Calculated properties

- intermetallic BaYAu2 (P4/mmm, #123), in the BaCaAu2 lattice: LAK (remark: doubtful) DOS within ~0.2 eV of EF 0.780 states/eV per atom, Fermi velocity averaged over the Fermi surface 4.721 10⁵ m/s
- intermetallic HfLi2 (P6/mmm, #191): rSCAN DOS within ~0.2 eV of EF 0.626 states/eV per atom, Fermi velocity averaged over the Fermi surface 3.901 10⁵ m/s
- Cu5Al (F-43m), on the lattice of Cu5Sn: WC DOS within ~0.2 eV of EF 0.426 states/eV per atom
- intermetallic TiNbPd8 (P4/m, #83), at a pressure of 4 GPa: HSE DOS within ~0.2 eV of EF 0.612 states/eV per atom